DFT results

## BAs (boron arsenide) [No. 186]
HSE06+D3 results
unit cell volume (Z = 6): 158.0 Å³

## Mg$_5$HfPt$_6$ [No. 65]
r2SCAN results
unit cell volume: 383.3 Å³
number of atoms in the cell: 24

## LiCuAl [Imma]
r2SCAN results
unit cell volume: 178.0 Å³
number of atoms in the cell: 12

## Ge$_3$Si [No. 115]
Tersoff (force field) results
unit cell volume: 87.74 Å³
number of formula units Z: 1
volume per atom: 21.93 Å³

## CoPd$_2$InSb [No. 187]
PBEsol results
unit cell volume: 85.05 Å³
number of atoms in the cell: 5

## orthorhombic germanium monosulfide
revPBE results
remark: it relaxed far from the starting structure
unit cell volume (8 atoms): 289.9 Å³
volume per atom: 36.24 Å³

## Sr$_2$Hf$_3$O$_8$ [No. 12]
r2SCAN results
unit cell volume: 394.0 Å³
number of atoms in the cell: 26

## Fe$_7$Ni [No. 65]
PBEsol results
unit cell volume (Z = 2): 176.2 Å³
volume per atom: 11.02 Å³